Simulation summary

Crystal & Symmetry & Case & Method & Remark & Result \\
\hline
C30H41KO6Si & R3m & - & r²SCAN+rVV10 & - & electrons per atom (filled shells, K 3p) 6.0; band centre from the valence band top (filled shells, K 3p) -13.17 eV; electrons per atom (filled shells, H 1s) 0.7; band centre from the valence band top (filled shells, H 1s) -6.16 eV; electrons per atom (filled shells, Si 3p) 2.1; band centre from the valence band top (filled shells, Si 3p) -3.01 eV \\
Ti2RhPt & P4/mmm & - & r²SCAN & - & lattice constant a 4.048 Å; lattice constant c 3.666 Å; density 10.88 g/cm³; mean distance to the nearest neighbour 2.731 Å; mean distance from Ti to its 12 nearest neighbours 2.774 Å \\
RuRhPt$_2$ & P4mm & - & r²SCAN & - & colour CIELAB (L*) 91; colour CIELAB (a*) 0.00; colour CIELAB (b*) 2; colour CIELAB (C*) 2 \\
Si→C substitution at the PdSi(001)/Si(111) junction interface & - & 1.3 x 10^14 cm^-2 & r²SCAN & another sort of site lies lower; an idealized interface; this method failed its lab check & segregation energy (from the interior of Si) -0.46 eV; segregation energy (from the interior of PdSi) -1.93 eV; partition energy (inside PdSi less inside Si) 1.47 eV; shift of the electron barrier (doped less clean) 0.01 eV \\
CrAlGe & Fdd2 & - & r²SCAN & - & wavelength (dip in reflectance) 620 nm; reflectance (dip in reflectance) 47 % \\
Ta$_4$W$_5$ & P-3m1 & - & r²SCAN & - & mean Bader basin volume (Ta) 14.7 Å³; mean Bader basin volume (W) 18.3 Å³ \\
Mg$_2$Al$_2$Te$_2$Se$_3$ & P-3m1 & holes & HSE06 + SOC & - & Seebeck coefficient at 600 K (doping 1e+18 per cm³) 607 μV/K; Seebeck coefficient at 600 K (doping 1e+19 per cm³) 411 μV/K; Seebeck coefficient at 600 K (doping 1e+20 per cm³) 235 μV/K; Seebeck coefficient at 600 K (doping 1e+21 per cm³) 107 μV/K \\
Cu2ZrSe2S & C2/m & - & strained cells' levels (r²SCAN, without spin-orbit coupling) & - & electrons' deformation potential 1.4 eV \\
LaPtSb & P6$_3$/mmc & - & r²SCAN+rVV10 & - & plasma frequency 1.80 eV; rms Fermi velocity 3.49 ×10⁵ m/s; resistivity times mean free path 64.2 ×10⁻¹⁶ Ω m²; lowest plasma frequency 1.53 eV; highest plasma frequency 1.92 eV; resistivity times mean free path along best axis 56.9 ×10⁻¹⁶ Ω m² \\
I-42d AgAlTe2(110) on C2/m As2Te3(201) & - & - & r²SCAN+rVV10 & - & work of separation 0.23 J/m²; shortest distance across 2.72 Å; interface dipole 0.52 eV \\
Ag$_3$Ga$_3$SiSe$_8$ & P-4 & - & HSE06 & - & calculated least direct gap 2.10 eV; calculated band gap with spin-orbit coupling 2.05 eV \\
Sr$_4$ZrRu$_3$O$_{12}$ & C2/m & - & r²SCAN & - & shear modulus 51 GPa; Young's modulus 135 GPa \\
Pb(111) on Ti-ended Ti5Si3(10−11) (Mn5Si3 structure) & - & - & r²SCAN+rVV10 & - & work of separation 1.99 J/m²; work of adhesion (at most twice the metal's surface energy) 0.93 J/m²; contact angle 0 degrees; spacing 1.88 Å \\
rock salt lead(II) selenide & - & - & r²SCAN+rVV10 & - & mean phonon frequency (Pb) 57 cm-1; mean phonon frequency (Se) 107 cm-1 \\
NbCu$_2$ & P6/mmm & nonmagnetic calculation & r²SCAN & - & density 9.02 g/cm³; cohesive energy 4.76 eV/atom; states at Fermi level 0.254 per eV per atom \\
DyZnIn & P6$_3$/mmc & - & r²SCAN & - & interband ε2 (0.5 eV) 91; interband ε2 (0.75 eV) 24; interband ε2 (1 eV) 15; interband ε2 (1.25 eV) 22; interband ε2 (1.5 eV) 24; interband ε2 (2 eV) 11 \\
Ba5Ag & P4/mmm & - & r²SCAN & - & calculated band gap 0.00 eV \\
PtGe$_2$Te$_2$S$_2$ & C2/m & - & r²SCAN+rVV10 shifted to the HSE06 gap & - & refractive index at long wavelengths 4.00; electronic permittivity 16.0; refractive index at 589 nm 4.97; birefringence at long wavelengths 1.223; birefringence at 589 nm 1.938; onset of direct absorption at 1 per μm 1.15 eV \\
PdAu$_9$Ag$_2$ & P4/mmm & neutral Ag vacancy (V$_{\mathrm{Ag}}$), supercell of 24 atoms & vdW-DF2 & - & density of states within about 0.4 eV of the Fermi level 0.310 states/eV per atom \\
In$_2$S (diindium sulfide) & Cmcm & ε$_{biax}$ = -3% in the (001) plane & r²SCAN & doubtful & energy relative to the unstrained cell 20.27 meV/atom \\
CaCoNiSn2 & I-4m2 & - & PBEsol+DMFT & - & largest lasting moment of a d shell in the paramagnet 0.503 μB; largest instantaneous moment of a d shell 1.450 μB; mass enhancement of the quasiparticles 1.633 \\
TiNi3Si4 & Pm & neutral Ti vacancy, 32-atom cell & r²SCAN & - & mean outward shift of the defect site's first shell of neighbours -0.066 Å; largest shift of a host atom 0.318 Å \\
CaCoGe$_2$O$_6$ & C2/c & - & r²SCAN+U & - & mean phonon frequency (Ca) 210 cm-1; mean phonon frequency (Co) 206 cm-1; mean phonon frequency (Ge) 296 cm-1; mean phonon frequency (O) 462 cm-1 \\
CaY$_2$O$_4$ & Cmce & - & HSE06 with spin-orbit coupling where it matters, at 300 K & - & density-of-states mass of the holes in HSE06 3.35 mₑ \\